PET-OMAD-S (machine-learned potential) predicts that monoclinic Cu₃Au₂Sn in C2/m (remark: doubtful: the cell and its end members may not have kept one structure) has an alloy formation enthalpy from the C2/m parent compounds Cu₅Sn and Au₅Sn of -23.39 meV/atom.